crystal  symmetry  theory  remark  total magnetic moment [μB/formula unit]
BaNiO3  Pm-3m  PBEsol  doubtful; other calculations of this phase find no net moment  1.13